Simulation summary

According to r2SCAN, Cr3SnN (P-4m2) has a C_v(50 K) of 27.0 J/(mol K), a C_v(100 K) of 64.5 J/(mol K), a C_v(200 K) of 97.0 J/(mol K), a C_v(298 K) of 109.5 J/(mol K), a C_v(600 K) of 120.5 J/(mol K) and a C_v(1000 K) of 123.0 J/(mol K).